Within HSE06, calcite-type InBO3 (R-3c) (remark: or more) is found to have a smallest HSE06-calculated vertical energy difference between the electron band and the next band near the CB edge of 3 eV.